Calculated properties

* barium platinum fluoride BaPtF in No. 166: r²SCAN electron density of states mass 0.37 m_e, effective density of conduction states at 300 K 5.7e+18 per cm³, distance to the next conduction band 2.81 eV, hole mass 1.0 m_e, hole density of states mass 5.4 m_e, effective density of valence states at 300 K 3.1e+20 per cm³
* CaLaGa3S7 in P21, Mg on Ga's site, site 2a at 0.51 0.15 0.76: r2SCAN with HSE06 band edges transition level above valence band (0/-1) 0.87 eV, transition level below conduction band (0/-1) 2.46 eV
* baddeleyite-type NbON, p-type transport: r2SCAN+SOC highest power factor over relaxation time (with a coefficient of at least 100 microvolt per K, 300 K) 13 ×10¹⁰ W/(m K² s)
* alpha-ThSi2-type LaGe2: HSE06 (remark: without LO-TO splitting) highest zone-center phonon 218 cm⁻¹
* C6H7NO3 in P21/m: HSE03 calculated smallest direct gap 4.274 eV
* rhodium palladium germanide RhPd3Ge4 in No. 6: r²SCAN electrons per atom (filled shells, Ge 4p) 2.6, band centre from the Fermi level (filled shells, Ge 4p) -3.90 eV
* magnesium mercury selenide Mg2HgSe3 in No. 9: HSE06 with spin-orbit coupling calculated band gap 2.09 eV
* Ni7GeAs2 in No. 139: r²SCAN shear modulus 69.7 GPa, Young's modulus 186 GPa, Poisson ratio 0.33, density 8.54 g/cm³, hydrostatic bulk modulus 184 GPa, universal anisotropy index 0.96
* aluminum sulfide Al2S3 in No. 9: r²SCAN elastic constant (C46) -11.1 GPa
* CeOCl in No. 129: r2SCAN+U magnetisation 0.20 T
* RbCsH2Cl4 in No. 97: r2SCAN+rVV10 energy above hull 11 meV/atom, cohesive energy 2.95 eV/atom, density 2.75 g/cm³
* amorphous SiO2/largely crystalline HfO2 with an oxide layer of 75% Pm and 25% Ce: r2SCAN with HSE06's opening (remark: a learned potential made the glass; 4f levels left out) calculated slab gap 3.005 eV
* Y-Au-Zn compound YAu2Zn in No. 225: r²SCAN formation energy -0.66 eV per atom
* magnesium rhodium germanide MgRh3Ge7 in No. 167: r²SCAN states at the Fermi level 0.22 per eV per atom
* amorphous Nb12Ba9Te79 oxide: r2SCAN with HSE06's shift (remark: a learned potential made the glass) calculated Tauc gap 3.632 eV, refractive index at 633 nm 2.133
* Zn2GeO4 in No. 121: evGW0@r2SCAN calculated band gap 4.75 eV; vs experimental value: Zn2GeO4 (R-3): band gap 4.9 eV (300 K)